Simulation summary

| Compound | Space group | System | Method | Remark | Result |
|---|---|---|---|---|---|
| cubic GeTe(110)/rhombohedral AlF3(10-14) interface | - | - | r²SCAN+rVV10 with HSE06 band edges | - | valence band offset of the film with respect to the substrate 7.81 eV; conduction band offset of the film with respect to the substrate -2.65 eV |
| Mo3Si/Si(111), with segregated Pt | - | - | r²SCAN with HSE06 band edges | this method failed its lab check | electron injection barrier 0.61 eV; hole injection barrier 0.51 eV |
| orthorhombic TaZr3N2 (310) | Cmcm, No. 63 | - | r2SCAN | - | surface energy σ 2.19 J/m² |
| rhombohedral Rh12SrB6 | R-3m, No. 166 | - | r2SCAN | - | imaginary dielectric function ε_2 (interband only) at 0.5 eV 88; imaginary dielectric function ε_2 (interband only) at 0.75 eV 53; imaginary dielectric function ε_2 (interband only) at 1 eV 39; imaginary dielectric function ε_2 (interband only) at 1.25 eV 33; imaginary dielectric function ε_2 (interband only) at 1.5 eV 31; imaginary dielectric function ε_2 (interband only) at 2 eV 21 |
| monoclinic BaSi7N10 | Pc, No. 7 | vacancy on the barium sublattice (V_{Ba}) | HSE06 | further charges may be stable | E(-/2-) - E_VBM 1.19 eV; E_CBM - E(-/2-) 4.09 eV |
| triclinic C9H3BCl4F2N2 | P-1, No. 2 | pressure: 1.5 GPa | LDA | doubtful | directionally averaged hole effective mass (harmonic mean) 2.252 m_0 |
| cubic RhTi3 | Fm-3m, No. 225 | - | PBEsol | not the ground state | volume 15.0 Å³ per atom |
| monoclinic Bi2AuRhBa | P21/m, No. 11 | - | r²SCAN+rVV10 | - | L* value 75; a* -1; CIELAB b* 7; chroma (C*_ab) 7 |
| cubic LuRh2(110) covered by cubic Na(110) | - | - | r²SCAN+rVV10 | - | separation work 1.59 J/m²; closest atomic contact across the interface 2.85 angstrom; contact potential across the interface -1.46 eV |
| hexagonal YRbTe2 | P63/mmc, No. 194 | - | r2SCAN | without LO-TO splitting | highest-frequency Γ mode without LO–TO splitting 191 cm^-1 |
| monoclinic MnGeI4 | C2/m, No. 12 | - | r²SCAN+U+rVV10 | - | 3d-projected electron count per Mn site in the occupied bands 5.2; barycentre of the filled part of the Mn 3d band referenced to the valence band edge E_v -4.17 eV; 4s-projected electron count per Ge site in the occupied bands 2.0; barycentre of the filled part of the Ge 4s band referenced to the valence band edge E_v -6.52 eV; 4p-projected electron count per Ge site in the occupied bands 1.9; 5p-projected electron count per I site in the occupied bands 5.3 |
| monoclinic AgPd2RhBa8 | P2/m, No. 10 | - | r2SCAN | - | ΔE_f -0.33 eV per atom |